DFT results

Within r2SCAN+rVV10, CaTi₂O₄(021)/BaAg₂(011) is found to have a work of separation of 1.59 J/m², a shortest distance across of 2.55 Å and a contact potential of 1.54 eV.